Calculated properties

Calculations on a pair made of interstitial hydrogen and carbon replacing arsenic in AlAs with HSE06 yield an E_bind (positive = bound) for C_As (q = -1) + H_i (q = +1) → (C_As-H_i) (q = 0) of 1.22 eV and an E_bind (positive = bound) for C_As (q = -1) + H_i (q = -1) → (C_As-H_i) (q = -2) of -0.02 eV. With r²SCAN, we obtain for a pair made of interstitial fluorine and scandium replacing silicon in 4H-SiC an E_bind (positive = bound) for Sc_Si (q = 0) + F_i (q = +1) → (Sc_Si-F_i) (q = +1) of 1.38 eV, an E_bind (positive = bound) for Sc_Si (q = -1) + F_i (q = +1) → (Sc_Si-F_i) (q = 0) of 1.44 eV and an E_bind (positive = bound) for Sc_Si (q = -1) + F_i (q = -1) → (Sc_Si-F_i) (q = -2) of 0.18 eV. With HSE06, we obtain for a pair made of interstitial chromium and a zinc substitutional in Si an E_bind (positive = bound) for p-type limit, E_F = E_v of 1.61 eV, an E_bind (positive = bound) for E_F = E_v + E_g/2 of 1.52 eV, an E_bind (positive = bound) for n-type limit, E_F = E_c of 1.27 eV and an E_bind (positive = bound) for neutral pair from neutral constituents of 2.34 eV. With r²SCAN, we obtain for a pair made of a missing gallium atom and magnesium replacing zinc in monoclinic InGaZnO4 (P2/m, monoclinic) (modeled as an ordered alloy) (remark: v_Ga can rearrange into a lower defect) an E_bind (positive = bound) for Mg_Zn (q = 0) + v_Ga (q = -3) → (Mg_Zn-v_Ga) (q = -3) of 0.01 eV. With HSE06, we obtain for a pair made of interstitial fluorine and hafnium replacing zirconium in baddeleyite (ZrO2) (remark: Hf_Zr–F_i can rearrange into a lower defect; the host may rearrange around F_i(0); F_i can rearrange into a lower defect) an E_bind (positive = bound) for Hf_Zr (q = 0) + F_i (q = 0) → (Hf_Zr-F_i) (q = 0) of -0.12 eV. With r²SCAN, we obtain for Y on Al's site next to a vacancy of Al in α-Al2O3 (R-3c) (remark: Y_Al–v_Al can rearrange into a lower defect; v_Al can rearrange into a lower defect) an E_bind (positive = bound) for Y_Al (q = 0) + v_Al (q = 0) → (Y_Al-v_Al) (q = 0) of 0.57 eV, an E_bind (positive = bound) for Y_Al (q = 0) + v_Al (q = -1) → (Y_Al-v_Al) (q = -1) of 0.72 eV and an E_bind (positive = bound) for Y_Al (q = 0) + v_Al (q = -3) → (Y_Al-v_Al) (q = -3) of 0.69 eV. With HSE06, we obtain for a pair made of calcium replacing aluminum and beryllium replacing aluminum in AlN (remark: the host may rearrange around Be_Al–Ca_Al(+1)) an E_bind (positive = bound) for Be_Al (q = 0) + Ca_Al (q = +1) → (Be_Al-Ca_Al) (q = +1) of 0.93 eV. Calculations on a pair made of interstitial hydrogen and magnesium replacing silicon in α-quartz SiO2 (P3_221, trigonal) with PBE0 (remark: Mg_Si–H_i(-3) is lower with its parts further apart; the host may rearrange around Mg_Si–H_i(-3); Mg_Si–H_i(-3) may not be converged) yield an E_bind (positive = bound) for Mg_Si (q = -2) + H_i (q = -1) → (Mg_Si-H_i) (q = -3) of -1.38 eV. With r²SCAN, we obtain for a pair made of sodium replacing tin and gallium replacing tin in α-SnO an E_bind (positive = bound) for Ga_Sn (q = -1) + Na_Sn (q = -1) → (Ga_Sn-Na_Sn) (q = -2) of -0.09 eV. Calculations on Be on B's site next to interstitial H in BN (F-43m) with r²SCAN yield an E_bind (positive = bound) for Be_B (q = -1) + H_i (q = +1) → (Be_B-H_i) (q = 0) of 1.72 eV and an E_bind (positive = bound) for Be_B (q = -1) + H_i (q = -1) → (Be_B-H_i) (q = -2) of -0.29 eV. With r²SCAN, we obtain for a pair made of a native carbon interstitial and a tin substitutional in diamond (C) (remark: Sn_C–C_i(-1) may not be converged) an E_bind (positive = bound) for Sn_C (q = 0) + C_i (q = -1) → (Sn_C-C_i) (q = -1) of 3.18 eV. With HSE06, we obtain for a pair made of a missing oxygen atom and sodium replacing copper in cuprite Cu2O an E_bind (positive = bound) for Na_Cu (q = 0) + v_O (q = 0) → (Na_Cu-v_O) (q = 0) of -0.34 eV. With r²SCAN, we obtain for a pair made of interstitial hydrogen and gallium replacing silicon in zinc blende Si0.5Ge0.5 (F-43m, cubic) (modeled as an ordered alloy) an E_bind (positive = bound) for Ga_Si (q = -1) + H_i (q = +1) → (Ga_Si-H_i) (q = 0) of 0.74 eV and an E_bind (positive = bound) for Ga_Si (q = -1) + H_i (q = -1) → (Ga_Si-H_i) (q = -2) of -0.32 eV. With r²SCAN, we obtain for C on N's site next to S on N's site in wurtzite GaN (P63mc) an E_bind (positive = bound) for C_N (q = 0) + S_N (q = +1) → (C_N-S_N) (q = +1) of 0.17 eV and an E_bind (positive = bound) for C_N (q = -1) + S_N (q = +1) → (C_N-S_N) (q = 0) of 0.47 eV. Calculations on a pair made of a missing zinc atom and sulfur replacing oxygen in ZnO with HSE06 (remark: S_O–v_Zn(+4) can rearrange into a lower defect; S_O–v_Zn(+4) may not be converged; S_O–v_Zn can rearrange into a lower defect; the host may rearrange around S_O(+2)) yield an E_bind (positive = bound) for p-type limit, E_F = E_v of 5.70 eV. With HSE06, we obtain for a pair made of yttrium replacing hafnium and silicon replacing hafnium in orthorhombic HfO2 (Pca2_1, orthorhombic) (remark: the host may rearrange around Si_Hf–Y_Hf(+2); the host may rearrange around Y_Hf(+1)) an E_bind (positive = bound) for Fermi level at the host's own trapped hole's level of 0.46 eV. Calculations on a pair made of interstitial hydrogen and silicon replacing germanium in argutite (GeO2) with HSE06 yield an E_bind (positive = bound) for p-type limit, E_F = E_v of 0.14 eV, an E_bind (positive = bound) for E_F = E_v + E_g/2 of 0.14 eV, an E_bind (positive = bound) for n-type limit, E_F = E_c of 0.14 eV and an E_bind (positive = bound) for neutral pair from neutral constituents of 0.14 eV. With HSE06, we obtain for a pair made of a native oxygen interstitial and aluminum replacing lanthanum in A-type La2O3 (remark: the host may rearrange around Al_La–O_i(+2); the host may rearrange around O_i(+2)) an E_bind (positive = bound) for Fermi level at the host's own trapped hole's level of 0.04 eV. Calculations on a pair made of phosphorus replacing silicon and lanthanum replacing hafnium in hafnon (HfSiO4) with HSE06 (remark: La_Hf–P_Si(-4) has rearranged away from the named sites; some electrons of La_Hf–P_Si(-4) may be the host's own; La_Hf–P_Si(-4) may not be converged; some electrons of P_Si(-5) may be the host's own; P_Si(-5) may not be converged) yield an E_bind (positive = bound) for n-type limit, E_F = E_c of -1.21 eV. With PBE0, we obtain for Ti on Ga's site next to interstitial H in β-Ga2O3 (C2/m) an E_bind (positive = bound) for Ti_Ga (q = +1) + H_i (q = +1) → (Ti_Ga-H_i) (q = +2) of -0.36 eV and an E_bind (positive = bound) for Ti_Ga (q = 0) + H_i (q = +1) → (Ti_Ga-H_i) (q = +1) of 0.03 eV. With HSE06, we obtain for a pair made of a missing yttrium atom and silicon replacing yttrium in cubic Y2O3 (remark: the host may rearrange around Si_Y–v_Y(-4); Si_Y–v_Y(-4) may not be converged) an E_bind (positive = bound) for Si_Y (q = -1) + v_Y (q = -3) → (Si_Y-v_Y) (q = -4) of 0.14 eV. With r²SCAN, we obtain for O on F's site next to a vacancy of Ca in CaF2 (Fm-3m) (remark: O_F–v_Ca(-3) may not be converged; O_F–v_Ca can rearrange into a lower defect) an E_bind (positive = bound) for O_F (q = -1) + v_Ca (q = -2) → (O_F-v_Ca) (q = -3) of -1.74 eV. With r²SCAN, we obtain for a pair made of aluminum replacing silicon and aluminum replacing silicon in tetragonal ZrSiO4 (I4_1/amd, tetragonal) an E_bind (positive = bound) for Al_Si (q = 0) + Al_Si (q = 0) → (Al_Si-Al_Si) (q = 0) of 0.08 eV and an E_bind (positive = bound) for Al_Si (q = -1) + Al_Si (q = -1) → (Al_Si-Al_Si) (q = -2) of -0.23 eV. Calculations on a pair made of a missing molybdenum atom and selenium replacing sulfur in molybdenite (MoS2) (P6_3/mmc, hexagonal) with r²SCAN yield an E_bind (positive = bound) for Se_S (q = 0) + v_Mo (q = 0) → (Se_S-v_Mo) (q = 0) of 0.21 eV, an E_bind (positive = bound) for Se_S (q = 0) + v_Mo (q = -1) → (Se_S-v_Mo) (q = -1) of 0.21 eV and an E_bind (positive = bound) for Se_S (q = 0) + v_Mo (q = -2) → (Se_S-v_Mo) (q = -2) of 0.15 eV. Calculations on a pair made of zinc replacing indium and aluminum replacing indium in bixbyite In2O3 (Ia-3, cubic) with PBE0 yield an E_bind (positive = bound) for Al_In (q = 0) + Zn_In (q = 0) → (Al_In-Zn_In) (q = 0) of 0.30 eV and an E_bind (positive = bound) for Al_In (q = 0) + Zn_In (q = -1) → (Al_In-Zn_In) (q = -1) of 0.01 eV. Calculations on a pair made of an arsenic-on-gallium antisite and an arsenic-on-gallium antisite in GaAs with r²SCAN yield an E_bind (positive = bound) for As_Ga (q = +1) + As_Ga (q = +2) → (As_Ga-As_Ga) (q = +3) of -0.39 eV and an E_bind (positive = bound) for As_Ga (q = +1) + As_Ga (q = +1) → (As_Ga-As_Ga) (q = +2) of -0.04 eV. Calculations on a zinc–sulfur divacancy in zinc blende ZnS with HSE06 yield an E_bind (positive = bound) for v_S (q = +2) + v_Zn (q = -2) → (v_S-v_Zn) (q = 0) of 2.42 eV and an E_bind (positive = bound) for v_S (q = 0) + v_Zn (q = -2) → (v_S-v_Zn) (q = -2) of 1.00 eV. With r²SCAN, we obtain for a pair made of a missing oxygen atom and magnesium replacing hafnium in ordered Hf0.5Zr0.5O2 (Pc, monoclinic) (modeled as an ordered alloy) an E_bind (positive = bound) for Mg_Hf (q = -2) + v_O (q = +2) → (Mg_Hf-v_O) (q = 0) of 1.44 eV, an E_bind (positive = bound) for Mg_Hf (q = -2) + v_O (q = +1) → (Mg_Hf-v_O) (q = -1) of 0.77 eV, an E_bind (positive = bound) for Mg_Hf (q = -2) + v_O (q = 0) → (Mg_Hf-v_O) (q = -2) of 0.14 eV and an E_bind (positive = bound) for Mg_Hf (q = -2) + v_O (q = -2) → (Mg_Hf-v_O) (q = -4) of -0.47 eV. With HSE06, we obtain for N on P's site next to Si on In's site in zinc-blende InP (F-43m) an E_bind (positive = bound) for N_P (q = 0) + Si_In (q = +1) → (N_P-Si_In) (q = +1) of -0.02 eV. With HSE06, we obtain for a pair made of a missing cadmium atom and sodium replacing cadmium in CdTe an E_bind (positive = bound) for p-type limit, E_F = E_v of 0.66 eV, an E_bind (positive = bound) for E_F = E_v + E_g/2 of 0.09 eV, an E_bind (positive = bound) for n-type limit, E_F = E_c of -0.62 eV and an E_bind (positive = bound) for neutral pair from neutral constituents of 0.66 eV.